Calculations on cubic perovskite CaNbO3 with r2SCAN-L yield a volume of the unit cell of 64.03 Å³ and a number of formula units Z of 1.
Calculations on elemental ruthenium with PBE yield a unit cell volume of 27.50 Å³, a number of atoms in the cell of 2 and a volume per atom of 13.75 Å³.
Calculations on ZrPd2PtSi4 in Pm with MACE-MPA-0 (machine-learned potential) yield a cell volume of 126.3 Å³ and a number of atoms in the cell of 8.
Calculations on MgAu5Al in P4/mmm with r2SCAN+SOC yield a conventional cell volume of 123.3 Å³ and a number of atoms in the cell of 7.
Calculations on Ruddlesden-Popper Ba2ZrO4 in I4/mmm with r2SCAN yield a conventional cell volume of 237.3 Å³ and a number of atoms in the cell of 14.
Calculations on Rb4CuO4 in P-1 with r2SCAN yield a unit cell volume of 375.3 Å³ and a number of formula units Z of 2.
Calculations on GaAl3N4 in Pmn21 with r2SCAN+rVV10 yield a conventional cell volume of 169.6 Å³ and a number of formula units Z of 2.
Calculations on lanthanum diiodide in C2/m with r2SCAN+rVV10 yield a cell volume (Z = 4) of 493.9 Å³.